Simulation summary

Within HSE06 hybrid DFT, Na3ClBr2 [P-3m1] is found to have a cell volume (Z = 1) of 152.5 Å³.
Within r2SCAN meta-GGA, Ho2CuB8O16 [Pbam] is found to have a unit cell volume (Z = 2) of 525.4 Å³.
Within r2SCAN+rVV10, Rb2NaSbCl6 [P2_1/c] is found to have a volume of the unit cell of 581.2 Å³ and a number of formula units Z of 2.
Within EAM (force field), Co7Ag3 [Amm2] is found to have a volume of the unit cell (20 atoms) of 261.4 Å³ and a volume per atom of 13.07 Å³.
Ca2SbF [Pmmn] was studied in r2SCAN meta-GGA, where its unit cell volume (8 atoms) equals 202.8 Å³.
Within r2SCAN meta-GGA, LaYN2 [R-3m] is found to have a cell volume V (hexagonal axes) of 199.1 Å³ and a number of formula units Z of 3.
Within HSEsol+SOC, Mo2ZnC [R-3m] is found to have a unit cell volume (hexagonal axes) of 155.5 Å³ and a number of formula units Z of 3.
Within r2SCAN meta-GGA, ScSnN2 [P4/mmm] is found to have a volume of the unit cell of 50.68 Å³, a number of formula units Z of 1 and a volume per atom of 12.67 Å³.
Within MS1, Ca2MgNAs [P4/mmm] is found to have a unit cell volume (Z = 1) of 98.05 Å³.
Within PET-OMAD-S (machine-learned potential), Sn2HfGeN4 [Cm] is found to have a cell volume V of 243.1 Å³ and a number of atoms in the cell of 16.
TiWAl6 [P4/mmm] was studied in DFT (PBEsol), where its cell volume V equals 120.8 Å³, its number of formula units Z equals 1 and its volume per atom equals 15.09 Å³.
IrAg2Cu3 [P2/m] was studied in HSE12s, where its unit-cell volume equals 85.22 Å³, its number of formula units Z equals 1 and its volume per atom equals 14.20 Å³.
LuAsTe [P4/nmm] was studied in r2SCAN+rVV10, where its unit cell volume equals 142.6 Å³ and its number of formula units Z equals 2.
TaMoCo10 [R-3] was studied in EAM (force field), where its conventional cell volume (hexagonal axes, Z = 3) equals 431.7 Å³.
Within r2SCAN meta-GGA, Tm3Cu4Sn4 [C2/m] is found to have a unit-cell volume of 438.2 Å³, a number of atoms in the cell of 22 and a volume per atom of 19.92 Å³.
SrCa2Cd [P4mm] was studied in PET-OMat-S (machine-learned potential), where its unit-cell volume (Z = 1) equals 152.5 Å³.
Sc3AuGa2 [P4/mmm] was studied in r2SCAN meta-GGA, where its unit cell volume (6 atoms) equals 113.8 Å³ and its volume per atom equals 18.96 Å³.
MgRh2Al [Fm-3m] was studied in DFT (PBEsol), where its cell volume equals 219.0 Å³ and its number of formula units Z equals 4.
Within r2SCAN meta-GGA, Sr5Zn2 [C2/c] is found to have a unit cell volume of 1173 Å³ and a number of atoms in the cell of 28.
RuAgCu2 [P3m1] was studied in DFT (PBE), where its cell volume equals 56.15 Å³ and its number of atoms in the cell equals 4.
V3Co7 [C2/m] was studied in DFT (PBEsol), where its volume of the unit cell (Z = 2) equals 211.9 Å³ and its volume per atom equals 10.60 Å³.
Cu2SiSe3 [Imm2] was studied in SevenNet-l3i5 (machine-learned potential), where its conventional cell volume (12 atoms) equals 255.5 Å³ and its volume per atom equals 21.29 Å³.
Within DFT (PBEsol), ordered Hf0.5Ti0.5C [P4/mmm] is found to have a volume of the unit cell of 44.63 Å³ and a number of atoms in the cell of 4.
Within DFT (PBEsol), Ti2TaIn [P4/mmm] is found to have a volume of the conventional unit cell of 71.05 Å³, a number of atoms in the cell of 4 and a volume per atom of 17.76 Å³.